Calculated properties

Ba$_{2}$Rh$_{3}$Ge (R$\bar{3}$m, #166) | r²SCAN | abs. cross section per particle volume (small sphere in water, 400–700 nm): 18 μm²/μm³ | abs. cross section per particle volume (small sphere in water, 700–1350 nm): 5.0 μm²/μm³
Co$_{2}$FeGa(111) (Fm$\bar{3}$m) on HfS$_{2}$(0001) (P$\bar{3}$m1) | r2SCAN+rVV10 | shortest distance across the interface: 2.12 Å | interface dipole potential step ΔV: -0.84 eV
CaNi$_{2}$O$_{3}$(O$_{2}$) (Pmmn, #59) | r2SCAN+U | square root of the per-axis mean-square displacement (MSD) of Ca at 298 K: 0.100 Å | square root of the per-axis mean-square displacement (MSD) of Ni at 298 K: 0.071 Å | square root of the per-axis mean-square displacement (MSD) of O at 298 K: 0.090 Å
NbMoCu$_{2}$Al$_{4}$ (P$\bar{4}$m2, #115) | r²SCAN | room-temperature resistivity: 50.4 μΩ·cm
BaCuBe$_{2}$F$_{8}$ (C2/m, #12) | r2SCAN+U | energy above the hull (EAH): 37 meV/atom | calculated density: 3.86 g/cm3
Mo$_{5}$Al$_{2}$C$_{3}$ (R$\bar{3}$m, #166) | r²SCAN | volume: 12.8 A^3/atom
HfCrP (Pnma) | r²SCAN | shear elastic modulus: 114 GPa | Young's modulus: 276 GPa
trigonal LiMgMoF₆ (P3̄1c, No. 163) | r2SCAN+U | energy above the hull (EAH): 20 meV/atom | calculated density: 3.99 g/cm3
scheelite CaCrO$_{4}$, 600 K | r²SCAN | phononic part of the thermal conductivity: 2.0 W/m-K | lattice thermal conductivity without isotope scattering: 2.0 W/m-K | lattice contribution to the thermal conductivity with 100 nm grains: 1.9 W/m-K | lattice contribution to the thermal diffusivity: 0.67 mm²/s | C$_{V}$ per unit volume: 3.03 MJ/(m³ K) | heat-capacity-weighted anharmonic linewidth (% of frequency): 5.3
HgZn$_{3}$Te$_{4}$ (P$\bar{4}$3m, #215), (100) face | r2SCAN+rVV10 | surface energy per unit area: 0.50 J/m^2
HfMoCN (Pmn2$_{1}$, #31) | GGA-PBEsol | enthalpy of formation: -0.62 eV atom⁻¹
Sn$_{4}$SbAs$_{2}$ (P1, #1) | GGA-PBEsol | near-Fermi-level density of states (DOS, window half-width ≈ 0.4 eV): 0.375 states/eV per atom | relative energy vs. I$\bar{4}$2m ordering: 10.38 meV/atom
KAgOsBr$_{6}$ (P312, #149) | r2SCAN+rVV10 | first-neighbor distance r(Os–Br): 2.49 Å | first-neighbor distance r(Ag–Br): 2.83 Å | first-neighbor distance r(K–Br): 3.20 Å
Sc$_{2}$SnGe (P2$_{1}$/m, #11) | r²SCAN | interband ε$_{2}$ at 0.5 eV: 21 | interband ε$_{2}$ at 0.75 eV: 27 | interband ε$_{2}$ at 1 eV: 27 | interband ε$_{2}$ at 1.25 eV: 18 | interband ε$_{2}$ at 1.5 eV: 13 | interband ε$_{2}$ at 2 eV: 16
Sr$_{2}$PdGa$_{3}$Sn$_{4}$ (P$\bar{4}$m2, #115) | r²SCAN | interband ε$_{2}$ at 0.5 eV: 66 | interband ε$_{2}$ at 0.75 eV: 38 | interband ε$_{2}$ at 1 eV: 31 | interband ε$_{2}$ at 1.25 eV: 21 | interband ε$_{2}$ at 1.5 eV: 21 | interband ε$_{2}$ at 2 eV: 22
Cs$_{2}$HgZn$_{2}$Se$_{4}$ (C2/m, #12) | r2SCAN+rVV10 | b-axis electron effective mass: 0.26 m0 | m$_{e}$* (22° from [001]): 0.33 m0 | effective mass m$_{n}$* for electrons 12° away from [101]: 0.48 m0